Q: What does r²SCAN+rVV10 give for Ge(NH2)2F2 (C2/m)?
A: The quadrupole coupling size (N) is 1.23 MHz, the highest NQR line (N) is 1.22 MHz, the field gradient Vzz (F) is 12.3 ×10²¹ V/m² and the field gradient's asymmetry (F) is 0.02.

Q: What does r2SCAN give for Sr2ScTaO6 (P21/c)?
A: The quadrupole coupling size (Sc) is 1.77 MHz, the highest NQR line (Sc) is 0.365 MHz, the field gradient Vzz (Ta) is 2.00 ×10²¹ V/m², the field gradient's asymmetry (Ta) is 0.64, the quadrupole coupling size (Ta) is 153 MHz and the highest NQR line (Ta) is 31.4 MHz.

Q: What does r²SCAN+rVV10 give for CsLaCdBr6 (P-31c)?
A: The quadrupole coupling size (Br) is 80.6 MHz and the highest NQR line (Br) is 44.8 MHz.

Q: What does r²SCAN+rVV10 give for TaOBr2Cl (C2/m)?
A: The quadrupole coupling size (O) is 0.311 MHz, the highest NQR line (O) is 0.091 MHz, the field gradient Vzz (Cl) is 7.78 ×10²¹ V/m², the field gradient's asymmetry (Cl) is 0.69, the quadrupole coupling size (Cl) is 15.4 MHz and the highest NQR line (Cl) is 8.27 MHz.

Q: What does r2SCAN give for SrTi4(AsO4)6 (R-3)?
A: The quadrupole coupling size (As) is 14.4 MHz and the highest NQR line (As) is 7.74 MHz.

Q: What does r2SCAN give for VRu2P (Cmcm)?
A: The quadrupole coupling size (Ru) is 52.2 MHz, the highest NQR line (Ru) is 15.1 MHz, the field gradient Vzz (P) is -4.03 ×10²¹ V/m² and the field gradient's asymmetry (P) is 0.96.

Q: What does r2SCAN give for M'-type LuTaO4?
A: The quadrupole coupling size (Ta) is 2265 MHz and the highest NQR line (Ta) is 484 MHz.

Task: estimate the r2SCAN result for RbZn4As3 (P4/mmm).
Answer: quadrupole coupling size (Zn) 14.6 MHz and highest NQR line (Zn) 4.13 MHz

Q: What does r²SCAN+rVV10 give for Ba2RuCuN (P4/mmm)?
A: The quadrupole coupling size (Ru) is 265 MHz, the highest NQR line (Ru) is 79.4 MHz, the field gradient Vzz (Cu) is 0.35 ×10²¹ V/m², the field gradient's asymmetry (Cu) is 0.00, the quadrupole coupling size (Cu) is 1.88 MHz and the highest NQR line (Cu) is 0.939 MHz.

Q: What does r²SCAN+rVV10 give for K2NaTlAs2 (Ibam)?
A: The quadrupole coupling size (Na) is 1.32 MHz, the highest NQR line (Na) is 0.688 MHz, the field gradient Vzz (Tl) is 5.02 ×10²¹ V/m², the field gradient's asymmetry (Tl) is 0.06, the field gradient Vzz (As) is -19.9 ×10²¹ V/m² and the field gradient's asymmetry (As) is 0.05.

Q: What does r2SCAN give for RbNa2AlF6 (P21/c)?
A: The quadrupole coupling size (Na) is 1.89 MHz, the highest NQR line (Na) is 1.03 MHz, the field gradient Vzz (Al) is -0.51 ×10²¹ V/m², the field gradient's asymmetry (Al) is 0.89, the quadrupole coupling size (Al) is 1.79 MHz and the highest NQR line (Al) is 0.483 MHz.

Task: estimate the r2SCAN result for LiCa2NpN4 (I4/mmm).
Answer: quadrupole coupling size (Ca) 0.025 MHz and highest NQR line (Ca) 0.005 MHz

Task: estimate the r²SCAN+rVV10 result for K5CuAs2 (P63/mmc).
Answer: quadrupole coupling size (As) 2.77 MHz and highest NQR line (As) 1.38 MHz

Task: estimate the r2SCAN result for HfTa(AsO4)3 (R3c).
Answer: quadrupole coupling size (Ta) 34.4 MHz, highest NQR line (Ta) 7.38 MHz, field gradient Vzz (As) -5.44 ×10²¹ V/m², field gradient's asymmetry (As) 0.46, quadrupole coupling size (As) 40.9 MHz and highest NQR line (As) 21.2 MHz

Task: estimate the r2SCAN result for Y3Ag2In3 (P-62m).
Answer: quadrupole coupling size (In) 187 MHz and highest NQR line (In) 31.2 MHz

Q: What does r2SCAN give for Ti2CrGe6 (C222)?
A: The quadrupole coupling size (Cr) is 2.00 MHz and the highest NQR line (Cr) is 1.03 MHz.

Q: What does r2SCAN give for BaZn3ScGaO7 (P63mc)?
A: The quadrupole coupling size (Zn) is 10.8 MHz, the highest NQR line (Zn) is 2.94 MHz, the field gradient Vzz (Sc) is 0.79 ×10²¹ V/m², the field gradient's asymmetry (Sc) is 0.00, the quadrupole coupling size (Sc) is 4.18 MHz and the highest NQR line (Sc) is 0.896 MHz.

Task: estimate the r2SCAN result for Mn2PdPt (I4/mmm).
Answer: quadrupole coupling size (Pd) 88.6 MHz and highest NQR line (Pd) 26.6 MHz

Q: What does r²SCAN+rVV10 give for PaHIBr (R3m)?
A: The quadrupole coupling size (I) is 104 MHz, the highest NQR line (I) is 31.2 MHz, the field gradient Vzz (Br) is 1.02 ×10²¹ V/m², the field gradient's asymmetry (Br) is 0.00, the quadrupole coupling size (Br) is 7.62 MHz and the highest NQR line (Br) is 3.81 MHz.

Q: What does r2SCAN give for La5RuZn2 (Pbam)?
A: The quadrupole coupling size (Zn) is 10.5 MHz and the highest NQR line (Zn) is 3.12 MHz.

Q: What does r2SCAN give for BaScSe2F (P4/mmm)?
A: The quadrupole coupling size (Sc) is 10.0 MHz, the highest NQR line (Sc) is 2.15 MHz, the field gradient Vzz (Se) is 5.33 ×10²¹ V/m², the field gradient's asymmetry (Se) is 0.85, the field gradient Vzz (F) is 5.91 ×10²¹ V/m² and the field gradient's asymmetry (F) is 0.00.

Q: What does r²SCAN+U give for SrNi2Sn2O7 (I4/mmm)?
A: The quadrupole coupling size (Ni) is 8.46 MHz, the highest NQR line (Ni) is 4.23 MHz, the field gradient Vzz (Sn) is -4.84 ×10²¹ V/m² and the field gradient's asymmetry (Sn) is 0.01.

Q: What does r2SCAN give for Na2LiIrH6 (P-3m1)?
A: The quadrupole coupling size (Li) is 0.299 MHz, the highest NQR line (Li) is 0.149 MHz, the field gradient Vzz (H) is 1.14 ×10²¹ V/m², the field gradient's asymmetry (H) is 0.17, the quadrupole coupling size (H) is 0.079 MHz and the highest NQR line (H) is 0.062 MHz.

Q: What does r2SCAN give for Sc2ZrNi4Ge4 (Immm)?
A: The quadrupole coupling size (Zr) is 2.31 MHz, the highest NQR line (Zr) is 0.652 MHz, the field gradient Vzz (Ni) is -2.33 ×10²¹ V/m², the field gradient's asymmetry (Ni) is 0.50, the quadrupole coupling size (Ni) is 9.12 MHz and the highest NQR line (Ni) is 4.74 MHz.